DFT results

| Compound | Symmetry | Method | Result |
|---|---|---|---|
| cobalt sulfide Co₃S₈ | R3̄ | r2SCAN+SOC | Co orbital moment for magnetization along the a axis 0.011 μ_B |
| V2CrGa | P4/mmm | r2SCAN+SOC | orbital moment per V atom (M ∥ c) -0.023 μ_B; V orbital moment for magnetization along the a axis -0.026 μ_B |
| CrCo5 | Amm2 | r2SCAN+SOC | orbital moment μ_L of Cr for b-axis magnetisation -0.013 μ_B |
| manganese chromium sulfide MnCrS₄ | C2/m | r2SCAN+SOC | orbital moment μ_L of Cr for b-axis magnetisation -0.022 μ_B |
| intermetallic V₂MnRu₅ | I4/mmm | r2SCAN+SOC | orbital moment per V atom (M ∥ c) -0.014 μ_B; V orbital moment for magnetization along the a axis -0.008 μ_B |
| intermetallic ScNi₂Rh | P4/mmm | r2SCAN+SOC | orbital moment per Ni atom (M ∥ c) 0.037 μ_B; Ni orbital moment for magnetization along the a axis 0.032 μ_B |
| vanadium disulfide | C2/m | r2SCAN+SOC | orbital moment μ_L of V for b-axis magnetisation -0.018 μ_B; m_orb(V) for M ∥ [0.01 0 1] -0.018 μ_B |
| LaCo2As2 | I4/mmm | r2SCAN+SOC | orbital moment per Co atom (M ∥ c) 0.045 μ_B; Co orbital moment for magnetization along the a axis 0.037 μ_B |
| intermetallic Sc₄CoPt₂ | R3̄m | r2SCAN+SOC | m_orb(Co) for M ∥ [0.50 1 0.27] 0.054 μ_B; Co orbital moment for magnetization along the a axis 0.051 μ_B |
| copper cobalt sulfide Cu₃CoS₄ | I4̄2m | r2SCAN+SOC | orbital moment per Co atom (M ∥ c) 0.065 μ_B; Co orbital moment for magnetization along the a axis 0.068 μ_B |
| intermetallic Fe₂NbGa | P4/mmm | r2SCAN+SOC | Fe orbital moment for magnetization along the a axis 0.044 μ_B |
| FeNi2Rh | I4/mmm | r2SCAN+SOC | orbital moment per Ni atom (M ∥ c) 0.049 μ_B; Ni orbital moment for magnetization along the a axis 0.041 μ_B |
| InGeIrO₆ | P3̄1c | r2SCAN+SOC | orbital moment per Ir atom (M ∥ c) 0.149 μ_B; orbital moment μ_L of Ir with magnetisation parallel to [1 1̄ 0] 0.252 μ_B |
| Ti2V3Al2 | C2/m | r2SCAN+SOC | orbital moment μ_L of Ti for b-axis magnetisation -0.004 μ_B |
| intermetallic CoRh₄Pt₅ | Pmmm | r2SCAN+SOC | orbital moment μ_L of Co for b-axis magnetisation 0.100 μ_B |
| intermetallic CrNi₅Rh₂ | I4/mmm | r2SCAN+SOC | Rh orbital moment for magnetization along the a axis 0.050 μ_B |
| potassium hexachlorotechnetate | Fm3̄m | r2SCAN+SOC | orbital moment per Cl atom (M ∥ c) 0.003 μ_B; Cl orbital moment for magnetization along the a axis 0.003 μ_B |
| intermetallic Fe₂Co | Cmcm | r2SCAN+SOC | Co orbital moment for magnetization along the a axis 0.062 μ_B; orbital moment μ_L of Co for b-axis magnetisation 0.061 μ_B |
| intermetallic Y₂Co₂Cu | Immm | r2SCAN+SOC | Y orbital moment for magnetization along the a axis 0.001 μ_B; Co orbital moment for magnetization along the a axis 0.065 μ_B; orbital moment per Co atom (M ∥ c) 0.066 μ_B |
| potassium chromium fluoride KCrF₆ | R3̄ | r2SCAN+SOC | orbital moment per Cr atom (M ∥ c) -0.005 μ_B; Cr orbital moment for magnetization along the a axis -0.038 μ_B |
| Hf2Fe3Ge | P63/mmc | r2SCAN+SOC | orbital moment per Fe atom (M ∥ c) 0.053 μ_B; Fe orbital moment for magnetization along the a axis 0.069 μ_B |
| intermetallic HfTa₂Fe₉ | R3̄m | r2SCAN+SOC | orbital moment per Hf atom (M ∥ c) -0.025 μ_B; orbital moment per Ta atom (M ∥ c) -0.037 μ_B |
| CrNi2Pd6 | C2/m | r2SCAN+SOC | orbital moment μ_L of Ni for b-axis magnetisation 0.077 μ_B |
| intermetallic HfCoRhCu | Pmmm | r2SCAN+SOC | Co orbital moment for magnetization along the a axis 0.045 μ_B; Rh orbital moment for magnetization along the a axis 0.010 μ_B; orbital moment μ_L of Co for b-axis magnetisation 0.062 μ_B; orbital moment μ_L of Rh for b-axis magnetisation 0.010 μ_B |